Computed values

r2SCAN gives brown phase BaNd$_2$CuO$_5$ (300 K) a phonon thermal conductivity (κ$_{ph}$) of 3.8 W/m-K, a phonon thermal conductivity of the isotopically pure crystal of 3.8 W/m-K, a lattice thermal conductivity including grain-boundary scattering (100 nm grains) of 2.9 W/m-K, a thermal diffusivity α (lattice only) of 1.6 mm²/s, a volumetric heat capacity at constant volume of 2.41 MJ/(m³ K) and a heat-capacity-weighted anharmonic linewidth (% of frequency) of 2.6.